Calculations on LiCuGe3Te4 (P3m1, no. 156) with r²SCAN+D4 yield a magnetic moment of 0.00 μB per formula unit.
Calculations on K14Ni2O9 (P1, no. 1) with PBE+U (remark: another spin order may be lower) yield a magnetic moment of 4.0 μB per formula unit.